Simulation summary

| compound | symmetry | case | method | remark | result |
|---|---|---|---|---|---|
| AgCrSnSe2S2 | Imm2 | - | r2SCAN | - | net magnetic moment μ 0.00 μB per atom |
| Cs₃LaI₆ | #84 | - | r²SCAN+rVV10 | - | computed lowest direct bandgap 3.74 eV; computed band-gap energy (incl. SOC) 3.42 eV |
| NiIr₄ZnGa₂ | #123 | - | r2SCAN | - | shear modulus 108 GPa; modulus of elasticity 285 GPa; ν 0.31; crystal density 16 g/cc; modulus of hydrostatic compression 253 GPa; universal anisotropy factor AU 0.33 |
| ABW-type RbAlSiO₄ | - | B incorporated on the Si sublattice (BSi) | r²SCAN with HSE06 band edges | further charges may be stable | ZPL position for electron capture by a center of charge 0 3.45 eV; E_rel (e⁻ capture at q = 0) 1.40 eV; mean phonon energy Eph for capture of an electron by the 0 charge state 90 meV; classical ΔEb for nonradiative electron capture at charge 0 0.75 eV; vertical emission energy for radiative electron capture by the 0 state 2.05 eV; free-to-bound emission linewidth at 300 K (electron capture in charge state 0) 0.86 eV |
| FePdNi | #107 | - | HSE06 | - | enthalpy of formation -0.21 eV atom⁻¹ |
| Pd₈Sn₂Bi | #12 | - | r2SCAN | - | density of electronic states at εF 0.41 per eV per atom |
| ScMn₆Al₆ | #44 | - | r2SCAN | - | bulk modulus K 92 GPa |
| In₂TeS₄ | #87 | - | AFQMC on cohesion (with the RPA's size correction) | - | AFQMC cohesive energy 3.30 eV atom⁻¹; relative correlation contribution to the cohesive energy 52.4 % |
| Sr₂ZnF₆ | #14 | - | r2SCAN | - | enthalpy of formation -3.64 eV atom⁻¹ |
| Na₄YSc₃Se₈ | #166 | - | r2SCAN | - | shortest Sc–Se distance 2.74 Å; shortest Y–Se distance 2.83 Å; shortest Na–Se distance 2.93 Å |
| Pd₂Ag₂Au₇ | #71 | - | r2SCAN | - | plasma energy 5.53 eV; RMS Fermi velocity 8.56 ×10⁵ m/s; resistivity–mean free path product (ρλ) 14.3 ×10⁻¹⁶ Ω m²; ħω_p,min 5.07 eV; largest principal value of ωp 5.82 eV; ρ0λ along the best axis 13.0 ×10⁻¹⁶ Ω m² |
| P3121 Te(10-10) on F-43m AlAs(100) | - | - | r²SCAN+rVV10 | - | work of separation (WoS) 1.34 J/m2; closest atomic contact across the interface 2.56 Å; interface dipole barrier -1.09 eV |
| FeS | #187 | pressure: 6 GPa | PBEsol | not the ground state | local orbital moment on the most magnetic species 0.040 μ_B |
| AgInS₂ | #166 | H interstitial defect (Hᵢ) | HSE06 | - | (+1/0) donor level above the valence band 0.90 eV; (+1/0) donor level below the conduction band 0.01 eV |
| In₅PSb₄ | #160 | ε_biax = +1.5% in the (0001) plane | r2SCAN | without LO-TO splitting | maximum zone-center phonon frequency (no LO-TO splitting) 293 cm^-1 |
| CoNiGa₃ | #156 | - | r2SCAN | - | bulk modulus K 151 GPa |
| LiTl₂HgCl₅ | #36 | - | r²SCAN+rVV10 | - | Vzz(Li) 0.077 ×10²¹ V/m²; magnitude of e²qQ/h at the Li site 0.075 MHz; highest Li NQR frequency 0.038 MHz |
| FeNi2Zn | P4/mmm | - | r²SCAN + SOC | - | orbital moment μL of Ni for spins parallel to the c axis 0.031 μ_B; orbital moment of Ni for a-axis magnetisation 0.030 μ_B |
| YBi2O4Cl | P4/mmm | - | r²SCAN + SOC | - | conductivity-to-relaxation-time ratio (undoped, a direction, 900 K) 0.00027 ×10¹⁸ per Ω m s; σc/τ (undoped, 900 K) 0.00015 ×10¹⁸ per Ω m s |
| CaAgSn₂S₄ | #10 | - | r2SCAN | - | C_abs/V of a small sphere in water (400–700 nm) 7.7 μm²/μm³; C_abs/V of a small sphere in water (700–1350 nm) 6.7 μm²/μm³ |
| cubic molybdenum(111) on top of rhombohedral bismuth telluride (0001) | - | - | r²SCAN+rVV10 | this method failed a lab check: work of separation | work of separation (WoS) 2.09 J/m2 |
| LiYSSe | #160 | - | PBEsol | - | bulk modulus K 49 GPa |
| CaYbGe₂N₄ | #82 | - | HSE06 | - | computed Eg 2.05 eV |
| CsCeMnSe₃ | #63 | - | r²SCAN+rVV10 | - | largest sphere-integrated spin magnetic moment 4.17 μ_B; min E(other magnetic orders) − min E(altermagnetic orders) -12 meV per magnetic atom |
| TiPtZn | #63 | - | r2SCAN | - | interband imaginary permittivity ε″ at 0.5 eV 46; interband imaginary permittivity ε″ at 0.75 eV 51; interband imaginary permittivity ε″ at 1 eV 35; interband imaginary permittivity ε″ at 1.25 eV 30; interband imaginary permittivity ε″ at 1.5 eV 31; interband imaginary permittivity ε″ at 2 eV 23 |
| LaPt | #63 | - | r2SCAN | - | volume 25.3 A^3/atom |
| InSbS₃ | #62 | free carriers (electrons) | HSE06 + SOC | - | Seebeck coefficient α for a doping density of 1e+18/cm³ at 900 K -596 μV/K; Seebeck coefficient α for a doping density of 1e+19/cm³ at 900 K -398 μV/K; Seebeck coefficient α for a doping density of 1e+20/cm³ at 900 K -207 μV/K; Seebeck coefficient α for a doping density of 1e+21/cm³ at 900 K -74 μV/K |
| Mg₂FeI₆ | #12 | - | r²SCAN+U+rVV10 | - | net magnetic moment μ 0.00 μB per atom |
| BeCdSiO₄ | #82 | constrained to the BeCdGeO₄ lattice | HSE06 | - | average nearest-neighbor distance 1.739 Å; Si-site bond length averaged over the 4 nearest neighbours 1.647 Å |
| Ga₃Al₃N₄P₂ | #156 | S incorporated on the N sublattice (SN) (site 3 of 4), 1 out of 12 | r2SCAN | - | average DOS within approximately ±0.4 eV of the Fermi level 0.118 states/eV per atom |
| SrYGaS₄ | #11 | - | r2SCAN | - | hole eff. mass (b direction) 0.34 mₑ; mh* (9° from c*) 3.4 mₑ; effective hole mass along a direction 9° from the a axis 4.6 mₑ |
| RhIr₂Al₃ | #123 | - | r2SCAN | - | volume 13.3 A^3/atom |